ZrTiN (Pmn21) by BLYP => N(E) within ~0.2 eV of E_F 0.555 states/eV per atom
Ti2CAl MAX phase (P6_3/mmc) by DFT-PBE => N(E) within ~0.2 eV of E_F 0.348 states/eV per atom